First-principles data

CeFe2GeO6 (space group C2/m)
functional: r²SCAN+U
Néel temperature: 28 K
mean-field ordering temperature: 46 K
Curie–Weiss temperature: -63 K
bandwidth of spin-wave excitations: 6.4 meV
spin-wave velocity along the fastest direction: 2.8 km s⁻¹
velocity of the slowest spin waves: 1.5 km s⁻¹

Ho3NTe3 (space group Pnma)
functional: HSE06
volume: 28.9 Å^3/atom

B2S6Sr3 (space group C2/c)
functional: r2SCAN
formation energy per atom: -1.61 eV/atom

HfNa2O7Si2 (space group P-1), Hf_Na defect, atomic position 2i: 0.26, 0.15, 0.51
functional: HSE06
ε(+3/+2) − E_v: 4.20 eV
E_c − ε(+3/+2): 2.28 eV
ε(+2/+1) − E_v: 5.03 eV
E_c − ε(+2/+1): 1.45 eV
ε(+1/0) − E_v: 5.54 eV
E_c − ε(+1/0): 0.94 eV

C16H12Ca3N2O16 (space group P-1)
functional: r²SCAN+rVV10
electric field gradient (EFG) V_zz at nitrogen nuclei: -9.08 ×10²¹ V/m²
EFG asymmetry parameter η at the N site: 0.30
magnitude of the N quadrupole coupling constant: 4.49 MHz
highest nuclear quadrupole resonance frequency of nitrogen: 3.70 MHz

HfS2 (hafnium sulfide) (space group P-3m1), carriers: holes
functional: full matrix elements in PBEsol, on HSE06's bands
hole mobility μ_h (full matrix elements): 29 cm2/V·s

BrOPr (space group P4/nmm), Zr_Pr defect
functional: r²SCAN+rVV10 with HSE06 band edges
zero-phonon line for hole capture in charge state 0: 4.04 eV
E_rel (h⁺ capture at q = 0): 0.64 eV
⟨ħω⟩ (h⁺ capture, initial q = 0): 59 meV
lower-bound Huang-Rhys factor for capture of a hole by the defect with charge 0: 10.9
ΔE_b (classical, nonradiative hole capture, q = 0): 4.50 eV
luminescence band maximum for radiative capture of a hole by the defect with charge 0: 3.40 eV

Ga2Ti5N3 (gallium titanium nitride) (space group R-3m)
functional: r2SCAN
electric field gradient (EFG) V_zz at gallium nuclei: -14.6 ×10²¹ V/m²
EFG asymmetry parameter η at the Ga site: 0.00
magnitude of the Ga quadrupole coupling constant: 60.4 MHz
highest nuclear quadrupole resonance frequency of gallium: 30.2 MHz

BaCu2O4 (space group Fmmm)
functional: r²SCAN+rVV10
net magnetization: 0.00 μ_B/atom

KP2S6Sm (space group P2_1), at 300 kelvin
functional: r2SCAN
v_median of heat carriers along the axis of largest κ: 1.9 km s⁻¹
median lifetime of phonons carrying heat along the best-conducting direction: 12 ps

CsRb2RhO4 (cesium rubidium rhodium oxide) (space group I-4m2)
functional: SevenNet-0 (machine-learned potential)
G_VRH: 11.09 GPa
aggregate Young's modulus Y (VRH): 29.30 GPa
C11: 56.26 GPa
C12: 27.80 GPa
C13: 15.31 GPa
C33: 32.05 GPa

IrO12Rb2Te3 (space group C2/m)
functional: r2SCAN
E_above_hull: 0.0 meV atom⁻¹
atomisation energy per atom: 4.02 eV/atom
mass density: 6.00 g/cm3
ΔH_f (incl. SOC): -1.259 eV/atom

AgAs3Ge2 (space group Cc)
functional: r²SCAN+SOC
remark: The undoped crystal's own electrons and holes change the coefficient by 10 μV/K or more up to 10²⁰ per cm³ at 300 K, up to 10²⁰ at 600 K and up to 10²¹ at 900 K, and the second set's often at heavier doping and lower temperature too. Those values, of which some even have their sign reversed, hang on the overlap, and on giving electrons and holes the same relaxation time. r2SCAN can close a real gap. HSE06 gives these bands no gap
intrinsic Seebeck coefficient along the least conductive principal axis at 300 K: 2 uV/K
intrinsic Seebeck coefficient along the least conductive principal axis at 600 K: -9 uV/K
intrinsic Seebeck coefficient along the least conductive principal axis at 900 K: -22 uV/K

monoclinic InO4V (space group C2/m), Al_In defect (site 1 of 2), substituted fraction x = 1/4
functional: r2SCAN
substitutional energy: -2.85 eV

SrLaIn2 intermetallic (space group P2_1/m)
functional: r2SCAN
In–In nearest-neighbor distance: 3.00 Å
La–In nearest-neighbor distance: 3.32 Å
Sr–In nearest-neighbor distance: 3.55 Å

CaCu3Ga2Sb2O12 (space group Pn-3)
functional: r²SCAN+SOC
μ₀M_spin: 0.17 T

Fe3IrCd intermetallic (space group P2/m)
functional: r2SCAN
largest site-resolved magnetic moment: 3.03 μ_B
volume magnetization μ_0M: 1.51 T
absolute spin polarisation at the Fermi level: 37 %
E(lowest non-FM order) − E(FM): 49 meV per magnetic atom

ClInS4Sb2 (space group C2/m)
functional: r²SCAN+rVV10
occupation n_5s per In atom: 0.9
VBM-referenced center of mass of the occupied In 5s partial DOS: -6.14 eV
occupation n_5p per In atom: 1.5
occupation n_5s per Sb atom: 1.9
VBM-referenced center of mass of the occupied Sb 5s partial DOS: -7.90 eV
occupation n_5p per Sb atom: 2.3

RbErZnTe3 (space group Cmcm)
functional: r²SCAN+rVV10
remark: 4f levels left out
E_above_hull: 0.0 meV atom⁻¹
mass density: 5.83 g/cm3
ΔH_f (incl. SOC): -1.258 eV/atom

RuGa on β-Ga2O3(100)
functional: r²SCAN with HSE06 band edges
remark: this method failed its lab check
n-SBH: 0.01 eV
p-SBH: 4.17 eV

B2Nb4SSn (space group P-6m2)
functional: r2SCAN
remark: metallic, and in good metals electrons carry most of the heat
Wiedemann–Franz electronic thermal conductivity at 300 K: 31 W/(m K)
Pugh's ductility index (B/G): 1.65
v_l: 6.49 km s⁻¹
v_t: 3.76 km s⁻¹
average sound velocity: 4.17 km s⁻¹
Debye temperature: 500 K
minimal lattice thermal conductivity (k_min): 1.3 W/(m K)

CaAg intermetallic (space group Cmcm), (111) surface
functional: r²SCAN+rVV10
work function: 3.16 eV

Li6La5Se8 (lithium lanthanum selenide) (space group R-3m)
functional: r²SCAN+rVV10
mass density: 5.13 g/cm3
formation energy ΔE_cp relative to the most competing phases: 15 meV atom⁻¹
atomisation energy per atom: 4.61 eV/atom
N(E_F): 0.35 per eV per atom

CaMg6Zr intermetallic (space group P-6m2)
functional: r2SCAN
magnitude of the Zr quadrupole coupling constant: 26.0 MHz
highest nuclear quadrupole resonance frequency of zirconium: 7.81 MHz

Fe3ZnC (iron zinc carbide) (space group R-3m)
functional: r2SCAN
largest site-resolved magnetic moment: 2.42 μ_B
volume magnetization μ_0M: 0.00 T
absolute spin polarisation at the Fermi level: 0.00 %
E(lowest non-FM order) − E(FM): -96 meV per magnetic atom

chalcopyrite MgSiAs2 (space group I-42d)
functional: r2SCAN
magnesium phonon band centre: 241 1/cm
silicon phonon band centre: 338 1/cm
arsenic phonon band centre: 168 1/cm

Mg2Pb3S3Se2 (space group R-3m)
functional: HSE06
unit-cell parameter a: 4.054 Å
unit-cell parameter c: 50.65 Å
mass density: 6.388 g/cm3
average nearest-neighbour interatomic distance: 2.820 Å

Ni3IrCu2 intermetallic (space group Fddd)
functional: r2SCAN
net magnetization: 0.45 μ_B/atom

Li2ScZrSb8O15N (space group C2)
functional: HSE06
computed bandgap energy: 2.95 eV

Hf3Zr2VN6 (hafnium zirconium vanadium nitride) (space group P3m1)
functional: r2SCAN
formation energy per atom: -1.68 eV/atom

ordered Zr0.5Ti0.5CoSb (space group Pm), Mössbauer hyperfine parameters of 121Sb
functional: r2SCAN
⟨δ⟩ relative to InSb: 2.90 mm/s

Ag3Au13 (space group Amm2)
functional: r2SCAN
plasma energy: 7.89 eV
root mean square (RMS) electron velocity on the Fermi surface: 12.5 ×10⁵ m/s
ρ_0 × λ: 10.2 ×10⁻¹⁶ Ω m²
minimum plasma frequency: 7.70 eV
largest principal plasma frequency: 8.04 eV
electrical resistivity times electron mean free path (ρ·λ) for transport along the best axis: 9.83 ×10⁻¹⁶ Ω m²